Compound	Symmetry	Case	Method	E_CBM − ESS (lowest unoccupied surface state) [eV]	Mean tensile surface stress (τ11 + τ22)/2 [N/m]
NiMnO2F2	P2/c	(110) surface, ending in F over O	r2SCAN+U	0.27	-0.1
Sr3MgGe2(121) slab	Ibam	outermost layer Sr, subsurface Sr and SrMg	r2SCAN meta-GGA	0.22	0.9
Ruddlesden-Popper K3Zn2F7(101) slab	-	outermost layer a half-occupied layer of K, subsurface F, K and F	r2SCAN meta-GGA	0.22	0.7
rock salt aluminium nitride(100) slab	-	outermost layer AlN, subsurface AlN	r2SCAN meta-GGA	1.71	6.1
Sr8PtSi2O14	C2	(100) surface, ending in O over O and Sr	r2SCAN meta-GGA	0.11	0.5